Y₂NS (R3m) | DFT (r2SCAN) | average volume of yttrium atoms by Bader partitioning 14.9 Å^3 | average volume of nitrogen atoms by Bader partitioning 17.0 Å^3 | average volume of sulfur atoms by Bader partitioning 25.3 Å^3
Ge₆S₂Se₃Te (C2/m) | HISS+SOC (remark: doubtful: the gap is so narrow that the bands may be crossed or inverted) | theoretical smallest valence-to-conduction band gap at the same k-point 0.105 eV
TaNi₅Zn₂ (I4/mmm) | DFT (r2SCAN) | magnitude of e²qQ/h at the Zn site 5.70 MHz | highest Zn NQR frequency 1.71 MHz
Mg2Sc6O (Fm-3m) | LAK | theoretical band gap Eg 0.0 eV
MnRh₂Se₄ (Fd3̄m) | DFT (r2SCAN) | m*_DOS (electrons) 0.73 m_e | effective density of states for electrons at T = 300 K 1.6e+19 per cm³ | energy difference from the first conduction band to the next with the same spin 0.16 eV | effective mass of holes 2.1 m_e | mdh* 6.7 m_e | effective density of states in the valence band at 300 K 4.3e+20 per cm³
BaAu₂SnSe₃S (P1) | r²SCAN+SOC (remark: The undoped crystal's own electrons and holes change the coefficient by 10 μV/K or more up to 10¹⁸ per cm³ at 900 K, and the second set's often at heavier doping and lower temperature too. Those values hang on the gap, and on giving electrons and holes the same relaxation time. r2SCAN usually makes a gap too narrow. HSE06 gives these bands a gap of 1.29 eV) | intrinsic conductivity per unit relaxation time (σ/τ) at T = 600 K 0.00068 ×10¹⁸ per Ω m s | intrinsic conductivity per unit relaxation time (σ/τ) at T = 900 K 0.023 ×10¹⁸ per Ω m s
monolayer WS₂ stacked on monolayer PtSeS | HSE06 with r²SCAN's spin-orbit shift | theoretical bandgap of the bottom layer 2.11 eV | theoretical bandgap of the top layer 2.04 eV
Rb₂NaNpBr₆ (P2₁/c) | r²SCAN+U | energy above hull (E_hull) 16 meV per atom | density 4.17 g/cm^3
Dy₂O₂Te (101) [I4/mmm] on top of Cu₂MgSiSe₄ (010) [Pmn2₁] | r²SCAN+rVV10 with HSE06 band edges (remark: 4f levels left out) | valence band lineup (film measured from the substrate) 1.14 eV | conduction band lineup (film measured from the substrate) 0.693 eV
LiH₂N (C2/c), two-dimensional structure, 1 layer | HSE06+D3 | cleavage energy Ecl 0.3 J m-2
LaAuO3 (P21/m) | DFT (r2SCAN) | hole mass mh at 7 degrees from [101] 1.4 m_e | effective hole mass parallel to b 1.9 m_e | hole mass mh at 21 degrees from [101̄] 6.3 m_e
Ba2In2O5 (Ima2), F on O's site, site 8c at 0.01 0.75 0.25 | hybrid DFT (HSE06) (remark: further charges may be stable) | transition level ε(0/+) measured from the VBM 2.17 eV | transition level ε(0/+) measured down from the CBM 0.02 eV
Y4GaSbS9 (Aea2) | r²SCAN+SOC | valence-band spin splitting Δv 29 meV | spin splitting of the conduction band 13 meV | k-linear conduction-band spin-splitting coefficient 0.17 eV Å
FePtCl₆·6H₂O (P1̄) | r²SCAN+U+rVV10 | unsigned on-site spin magnetic moment (Fe, w/ SOC) 3.51 μB | net spin magnetisation including spin-orbit coupling 4.00 μB per formula unit
Pd₂AuCuSn₄ (P312) | r²SCAN+SOC | enthalpy of formation -0.3 eV per atom
strontium orthogermanate (Fddd), oxygen-site carbon, in the growth that favours it most | r²SCAN with HSE06 band edges (remark: further charges may be stable) | defect formation energy at the valence band maximum (q = -2) 13.19 eV
scandium oxide (R3̄c), fluorine interstitial defect | r²SCAN, against HSE06's band edges | depth of the donor charge transition level from the CBM 4.01 eV | EA − EV 2.02 eV | trap depth of the deepest defect level, relative to the nearest band edge 2.02 eV
NaFe₄N₄ (I4/m), double counting: fixed, bands: r2scan, kelvin: 600 | r²SCAN+DMFT at 600 K with a fixed double counting, paramagnetic | theoretical paramagnetic-phase band gap from dynamical mean-field theory 0.0 eV | max. long-lived local moment mz (DMFT, PM phase) 0.45 μB | largest single-axis instantaneous local moment from dynamical mean-field theory 1.85 μB
Y₂ScN₃ (P3̄m1), nitrogen self-interstitial, in the growth that favours it most | r²SCAN with HSE06 band edges | formation energy for EF in the middle of the band gap 3.85 eV
DyRhSn (P6̄2m) | DFT (r2SCAN) | Dy 5d orbital occupancy per atom 2.1 | mean energy of the filled dysprosium 5d states measured from the Fermi level -2.38 eV | Rh 4d orbital occupancy per atom 8.4 | mean energy of the filled rhodium 4d states measured from the Fermi level -2.29 eV | Sn 5s orbital occupancy per atom 1.3 | mean energy of the filled tin 5s states measured from the Fermi level -7.78 eV
Y5Al (Cmmm) | DFT (r2SCAN) | interstitial electron count per f.u. 0.42
Ag (100) [Fm3̄m] deposited on Ba₄Ta₂O₉ (0001) [P6₃/m] | r²SCAN+rVV10 (remark: this method failed a lab check: work of separation) | work of separation W_sep 0.28 J m-2
BaV4O9 (P2/c) | r²SCAN+U | one-dimensional rms displacement of Ba atoms at 0 K 0.042 angstrom | one-dimensional rms displacement of V atoms at 0 K 0.038 angstrom | one-dimensional rms displacement of O atoms at 0 K 0.057 angstrom
Sr₂V₃O₈ (C2/m) | r²SCAN+U | volume magnetization μ0M 0.21 T
c-zirconium(IV) nitride, neutral nitrogen vacancy defect, N-rich | DFT (r2SCAN) | E_form 2.6 eV
ordered Ca₂MgSb₁.₅As₀.₅ (Cm) | mBEEF | enthalpy of formation -1.0 eV per atom
Mg₃MnO₂(BO₃)₂ (C2/m), at 600 K | r²SCAN+U | κ-weighted median phonon group velocity for transport along the most conductive direction 3.5 km s⁻¹ | κ-weighted median phonon lifetime for transport along the most conductive direction 2.3 ps
I4/mmm Mn2Au(110) on R-3c Al2O3(0001) | r²SCAN+rVV10 | minimum atom–atom distance between film and substrate 2.39 angstrom | interface dipole 0.89 eV
Hg₃S₂Se (P31m) | DFT (LDA) (remark: doubtful: it includes the strain energy of another functional's geometry) | enthalpy of formation -0.2 eV per atom
VRh₄Pt (Cmmm) | DFT (r2SCAN) | imaginary part of the dielectric constant due to interband transitions at 3 eV 20 | imaginary part of the dielectric constant due to interband transitions at 5 eV 4.5
Ag₃Cu₄ (R3), copper-site lithium (site 1 of 2), 6.25% Li | DFT (r2SCAN) | near-Fermi-level density of states (DOS, window half-width ≈ 0.4 eV) 0.273 states/eV per atom
Ni3Ge0.5Ga0.5 (Pm-3m), random alloy | DFT (r2SCAN) | average magnitude of the local Ni spin moment (atomic spheres) 0.26 μB